Calculated properties

Crystal & Functional & Remark & Total (electronic + ionic) dielectric constant of the film's bulk phase along the interface normal & Bulk high-frequency dielectric constant of the film material along the film normal \\
\hline
Fm-3m ZrO2(111) on monolayer SnS2 & r2SCAN+rVV10 & this method missed its lab check & 37.8 & 5.33 \\
I-42m Zr3GeO8(101) on P63/mmc Ti(0001) & r2SCAN+rVV10 & this method missed its lab check & 24.4 & 4.86 \\